Simulation summary

* tetragonal Nb<sub>2</sub>Rh<sub>2</sub>GaSb (I-42d, #122): r2SCAN ε<sub>∞</sub> 21.8, ionic dielectric constant ε<sub>ion</sub> 9.25, index of refraction 4.67, birefringence Δn 0.014, below-bandgap Fresnel reflectance 0.419, electronic polarizability α<sub>e</sub> 23.3 Å³ per formula unit
* orthorhombic CeRuH<sub>5</sub> (Immm, #71): r2SCAN electronic density of states at the Fermi level N(E<sub>F</sub>) 0.48 per eV per atom
* monoclinic RbWOBr<sub>4</sub> (C2/m, #12): r2SCAN+U+rVV10 V<sub>zz</sub>(Rb) 3.10 ×10²¹ V/m², η of the EFG at Rb 1, unsigned quadrupole coupling constant (QCC) of Rb 10.0 MHz, frequency of the uppermost Rb NQR line 5.78 MHz, V<sub>zz</sub>(W) -29.2 ×10²¹ V/m², η of the EFG at W 0.27
* triclinic NaCuCoF<sub>5</sub> (P-1, #2): r2SCAN+U electron m* at 15° relative to [101] 7.3 mₑ, effective electron mass at 9° to the b* axis 22 mₑ, electron m* at 10° relative to [10−1] 32 mₑ
* tetragonal Cu<sub>2</sub>BeGeSe<sub>4</sub> (I-42m, #121): r2SCAN V<sub>zz</sub>(Cu) -2.12 ×10²¹ V/m², η of the EFG at Cu 0.00, unsigned quadrupole coupling constant (QCC) of Cu 11.3 MHz, frequency of the uppermost Cu NQR line 5.63 MHz, V<sub>zz</sub>(Be) 0.05 ×10²¹ V/m², η of the EFG at Be 0.00
* C14H15NO5 (P1): r2SCAN + SOC spin-orbit-induced spin splitting in the valence band 0.00 meV, conduction-band spin splitting 0.00 meV
* CdIn2SiAs4 (I-42m), neutral Cd-on-In antisite, 32-atom cell, from the pure elements: HSE06 (remark: doubtful: it includes the strain energy of another functional's geometry) formation energy 1.15 eV
* rhombohedral KCrN<sub>2</sub> (R32, #155): r2SCAN (remark: the magnetic order is undecided) maximum on-site magnetic moment 0.56 μ_B, magnetic polarization J 0.00 T, abs(P(E<sub>F</sub>)) 0.00 %, E(lowest non-FM order) − E(FM) -6 meV per magnetic atom
* Ti3O (R-3c): HSE06 lowest optical phonon frequency at Γ (imaginary shown as negative) 166.6 cm⁻¹
* orthorhombic TiNiRhPd (Pmmm, #47): r2SCAN (remark: metallic, and in good metals electrons carry most of the heat) B/G 1.99, compressional wave velocity 6.07 km/s, transverse wave speed c<sub>T</sub> 3.33 km/s, mean sound velocity v<sub>m</sub> 3.71 km/s, T<sub>Debye</sub> 465 K, theoretical minimum κ<sub>L</sub> 1.3 W/m·K
* monoclinic Sr<sub>2</sub>Mg<sub>2</sub>Zn<sub>2</sub>Si<sub>3</sub>Ge (C2, #5), keeping the Sr<sub>2</sub>Mg<sub>2</sub>Au<sub>2</sub>Si<sub>3</sub>Ge lattice: r2SCAN (remark: without LO-TO splitting) ω<sub>max</sub>(Γ) 370 cm⁻¹
* orthorhombic ordered Sn<sub>0.75</sub>Ge<sub>0.25</sub>O<sub>2</sub> (Immm, #71), electron transport: PBEsol on HSE06 bands DOS effective mass including valley degeneracy at room temperature 0.24 mₑ, effective density of states N<sub>eff</sub> at room temperature 0.29 ×10¹⁹ per cm³, calculated Seebeck coefficient S at room temperature and 1 × 10¹⁸ cm⁻³ -260 uV/K, modeled maximum power factor at room temperature 4.3 μW/(cm K²), ε<sub>∞</sub> 4.10, static dielectric constant ε<sub>0</sub> 13.5
* monoclinic Mg<sub>5</sub>MnS<sub>6</sub> (C2/m, #12): r2SCAN shear elastic modulus 55.5 GPa, elastic modulus 135 GPa, Poisson's ratio ν 0.22, crystal density 2.90 g/cm3, K 80.7 GPa, universal anisotropy index (5G_V/G<sub>R</sub> + K<sub>V</sub>/K<sub>R</sub> − 6) 0.01
* tetragonal VNiGa (I4mm, #107), (110) facet, 3.8 Å slab: r2SCAN+rVV10 work function φ 4.63 eV
* hexagonal Sc<sub>3</sub>Co<sub>3</sub>GaGe<sub>2</sub> (P-62m, #189), double counting: fixed, kelvin: 600: PBEsol+DMFT at 600 K with a fixed double counting, paramagnetic DMFT bandgap E<sub>g</sub> in the PM phase 0.0 eV, DMFT mass enhancement 1.60, Sommerfeld coefficient γ per formula unit from DMFT 22.3 mJ/(mol K²), largest screened local moment along one axis from paramagnetic DMFT 0.40 μ_B, maximum instantaneous local moment along a single axis (DMFT) 1.51 μ_B
* hexagonal HfOsAs (P-62m, #189): r2SCAN PDOS(E<sub>F</sub>) of hafnium 5d orbitals per eV per atom of Hf 0.76, PDOS(E<sub>F</sub>) of osmium 5d orbitals per eV per atom of Os 0.75, PDOS(E<sub>F</sub>) of arsenic 4s orbitals per eV per atom of As 0.046, PDOS(E<sub>F</sub>) of arsenic 4p orbitals per eV per atom of As 0.17
* Ca2Cu3O5 (Cmmm): r2SCAN theoretical lowest direct bandgap 1.14 eV
* (NH4)2MnF6 (P63mc): r2SCAN+U+rVV10 2p orbital population per F atom (occupied states) 5.6, occupied F 2p band center relative to the valence band maximum -1.55 eV
* monoclinic Cu<sub>2</sub>CdSiSe<sub>3</sub>S (Cm, #8), (001) facet: HSE06, as a correction to r2SCAN+rVV10 E<sub>vac</sub> − E<sub>VBM</sub> (HSE06) 5.41 eV, electron affinity χ of the lowest-energy surface calculated with HSE06 3.57 eV
* Ag1 Al1 Mg3 Pt1 Y3 (P-6): MACE-MPA-0 (machine-learned potential) lowest optical phonon frequency at Γ (imaginary shown as negative) 75.62 cm⁻¹
* orthorhombic Ba<sub>2</sub>Pd<sub>5</sub>Si<sub>4</sub> (Cmce, #64): r2SCAN L* value 72, CIELAB a* 3, b* value 9, CIELAB chroma C* 10
* rhombohedral PbSnSeTe (R-3m, #166): HISS theoretical band gap E<sub>g</sub> 0.42 eV
* cubic Sc<sub>2</sub>CuAl (Fm-3m, #225): r2SCAN reflectivity for light of wavelength 450 nm 42 %, reflectivity for light of wavelength 550 nm 47 %, reflectivity for light of wavelength 633 nm 49 %, reflectivity for light of wavelength 650 nm 49 %
* monoclinic Ba<sub>5</sub>Cr<sub>5</sub>O<sub>14</sub> (C2/m, #12): r2SCAN+U C<sub>11</sub> 185 GPa, C<sub>12</sub> 69.0 GPa, C<sub>13</sub> 61.2 GPa, C<sub>22</sub> 185 GPa, C<sub>23</sub> 62.6 GPa, C<sub>33</sub> 236 GPa
* HfGe7Si4Se24 (P1), (001) surface: r2SCAN+rVV10 surface formation energy 0.55 J m⁻²
* rhombohedral LiNa<sub>2</sub>BiBr<sub>6</sub> (R3, #146): PBEsol (remark: without LO-TO splitting) ω<sub>max</sub>(Γ) 228 cm⁻¹
* tetragonal BaRh<sub>2</sub>Sb<sub>2</sub> (P4/nmm, #129): r2SCAN mean atoms-in-molecules (AIM) charge on Ba 1.27 e, mean atoms-in-molecules (AIM) charge on Rh -0.68 e, mean atoms-in-molecules (AIM) charge on Sb 0.05 e
* tetragonal Na<sub>6</sub>PoO<sub>5</sub> (I4mm, #107): r2SCAN E(VB) − E(VB−1) 1.40 eV
* rhombohedral In<sub>5</sub>NP<sub>4</sub> (R3m, #160): r2SCAN volume 23.6 Å^3/atom
* tetragonal VAu<sub>3</sub>Cu<sub>2</sub> (P4/mmm, #123): PBEsol (remark: not the ground state; doubtful) lowest optical phonon frequency at Γ (imaginary shown as negative) 56.32 cm⁻¹
* rhombohedral SrLaAsSe (R3m, #160), Y<sub>Sr</sub>, in the growth regime where the defect forms most readily: r2SCAN+rVV10 with HSE06 band edges defect formation energy at the valence band maximum (q = +1) -0.95 eV, defect formation energy at the valence band maximum (q = 0) 0.39 eV
* tetragonal LaCuNiGe<sub>2</sub> (I-4m2, #119), (100) facet, 8.3 Å slab: WC (remark: doubtful: it includes the strain energy of another functional's geometry) surface formation energy 1.60 J m⁻²